DFT (r2SCAN) gives TaW (Cm) a Drude plasma energy ħΩ_p of 6.45 eV, a Fermi velocity vF (rms) of 6.31 ×10⁵ m/s, a product of resistivity and mean free path of 8.14 ×10⁻¹⁶ Ω m², a minimum plasma energy ħω_p of 5.25 eV, a largest principal plasma frequency of 7.00 eV and a ρλ along the most favorable axis of 6.86 ×10⁻¹⁶ Ω m². MACE-MPA-0 (machine-learned potential) gives Bi1 In4 Pd4 Sb3 (P-43m) a lowest zone-center optical phonon frequency (negative if imaginary) of 52.14 cm⁻¹.